Computed values

compound	space group	system	method	average κL (r2SCAN, 300 K) [W m-1 K-1]	r2SCAN BTE phonon thermal conductivity κph in the direction of poorest heat conduction at 300 K [W m-1 K-1]	κL,max/κL,min at 300 K (r2SCAN, BTE)	mean relative spectral width of the phonon modes at 300 K from Boltzmann transport theory at the r²SCAN level [%]	off-diagonal fraction κOD/κL at 300 K (BTE, r2SCAN) [%]
Cu2GaAlSe4	I-42m	temperature: 300	Boltzmann equation in r2SCAN	7.2	6.23	1.23	1.71	1.63